Computed values

With PET-MAD-S 1.6 (machine-learned potential), we obtain for Sn4SSe2Te in #99 a unit cell volume of 231.5 Å³ and a number of atoms in the cell of 8.

With MACE-MPA-0 (machine-learned potential), we obtain for Al3TaLaBa3O12 in #38 a unit cell volume (40 atoms) of 502.8 Å³.

With DFT-r2SCAN, we obtain for Ca2Ir3PdAs4 in P-4m2 a unit cell volume of 183.7 Å³ and a number of formula units Z of 1.

Calculations on SnCa3Te4 in #221 with PET-OMAD-S (machine-learned potential) yield a unit cell volume (8 atoms) of 249.5 Å³.

With DFT-r2SCAN, we obtain for ReMn2O7 in #166 a unit cell volume (hexagonal axes) of 705.0 Å³ and a number of atoms in the cell of 60.

Calculations on cubic RbPbI3 in Pm-3m with DFT-PBE yield a unit cell volume (Z = 1) of 261.3 Å³.

With PET-OMat-S+D3(BJ) (machine-learned potential), we obtain for In3ZnAsTe4 in #1 a unit cell volume (Z = 1) of 287.5 Å³ and a volume per atom of 31.94 Å³.

With DFT-r2SCAN, we obtain for YTe2 in #129 a unit cell volume (6 atoms) of 176.3 Å³.

With DFT-r2SCAN, we obtain for Mo2Nb in #227 a unit cell volume (Z = 8) of 410.2 Å³.

With vdW-DF, we obtain for NbPb2ScO6 in #38 a unit cell volume (Z = 2) of 297.2 Å³.

With DFT-r2SCAN, we obtain for Nb6Si2O11 in #12 a unit cell volume of 454.5 Å³ and a number of atoms in the cell of 38.

Calculations on Pb4SSe3 in Imma with DFT-PBEsol yield a unit cell volume (32 atoms) of 884.5 Å³.